{"formula": "YNiSi", "sg": "P4/nmm, No. 129", "xc": "r2SCAN", "remark": "the magnetic order is undecided", "magnetic moment per formula unit [μB]": 0.13}
{"formula": "Lu3Y2Pt2In", "sg": "I4cm, No. 108", "xc": "r2SCAN", "magnetic moment per formula unit [μB]": 0.53}
{"formula": "RbMgBi", "sg": "P4/nmm", "xc": "r2SCAN+rVV10", "magnetic moment per formula unit [μB]": 0.00}
{"formula": "CuSiO3", "sg": "Pmma", "xc": "LDA", "remark": "not the ground state", "magnetic moment per formula unit [μB]": 0.99}
{"formula": "Ag8BeAl7O16", "sg": "R-3m, No. 166", "xc": "r2SCAN", "remark": "the magnetic order is undecided", "magnetic moment per formula unit [μB]": 0.97}
{"formula": "BC2N", "sg": "R3m, No. 160", "xc": "PBE", "magnetic moment per formula unit [μB]": 0.00}
{"formula": "Ge2Ir3O10", "sg": "Cmmm, No. 65", "xc": "r2SCAN", "magnetic moment per formula unit [μB]": 0.00}
{"formula": "Tl6WO12", "sg": "R-3, No. 148", "xc": "r2SCAN", "magnetic moment per formula unit [μB]": 0.00}
{"formula": "Cs2KMnF6", "sg": "Fm-3m", "xc": "PBE+U", "magnetic moment per formula unit [μB]": 4.0}
{"formula": "Hf3Co2IrSn3", "sg": "P-62m, No. 189", "xc": "r2SCAN", "magnetic moment per formula unit [μB]": 0.00}
{"formula": "La2B12H", "sg": "P4/mmm, No. 123", "xc": "r2SCAN", "magnetic moment per formula unit [μB]": 0.00}
{"formula": "FeIn2", "sg": "Fddd", "xc": "r2SCAN", "remark": "not the ground state", "magnetic moment per formula unit [μB]": 2.34}
{"formula": "NiClI", "sg": "R3m, No. 160", "xc": "LDA", "remark": "other calculations of this phase find no net moment", "magnetic moment per formula unit [μB]": 1.73}
{"formula": "Rb2SrOs2O7", "sg": "I4/mmm, No. 139", "xc": "r2SCAN", "magnetic moment per formula unit [μB]": 0.00}
{"formula": "Cd5Sn3Ge2N10", "sg": "Pna21, No. 33", "xc": "r2SCAN", "magnetic moment per formula unit [μB]": 0.00}
{"formula": "Cs3CoGe2O7", "sg": "C2/c, No. 15", "xc": "r2SCAN", "remark": "another spin order may be lower", "magnetic moment per formula unit [μB]": 4.00}
{"formula": "Dy2AlS", "sg": "Cmcm, No. 63", "xc": "r2SCAN", "remark": "4f moments left out", "magnetic moment per formula unit [μB]": 0.00}
{"formula": "LiEuAs", "sg": "P63/mmc, No. 194", "xc": "r2SCAN+rVV10", "magnetic moment per formula unit [μB]": 7.00}
{"formula": "Hg5Ga2S8", "sg": "I-4m2", "xc": "r2SCAN+rVV10", "magnetic moment per formula unit [μB]": 0.00}
{"formula": "In3TaS4", "sg": "I-43m, No. 217", "xc": "r2SCAN+rVV10", "magnetic moment per formula unit [μB]": 0.00}
{"formula": "SrCu4Zn2", "sg": "Pnma", "xc": "r2SCAN", "magnetic moment per formula unit [μB]": 0.00}
{"formula": "GeRu2O6", "sg": "Pbcn, No. 60", "xc": "r2SCAN", "magnetic moment per formula unit [μB]": 0.00}
{"formula": "K2SiO3", "sg": "Cmc21", "xc": "PBE", "magnetic moment per formula unit [μB]": 0.00}
{"formula": "NiTa2O6", "sg": "P42/mnm", "xc": "rev-vdW-DF2", "remark": "in its own antiferromagnetic order", "magnetic moment per formula unit [μB]": 0.00}